r2SCAN run on Ba2Cu3O5 (Cmmm) finished: shear modulus = 50.1 GPa, Young's modulus = 130 GPa, Poisson ratio = 0.29, density = 6.06 g/cm³, hydrostatic bulk modulus = 98.3 GPa, universal anisotropy index = 1.4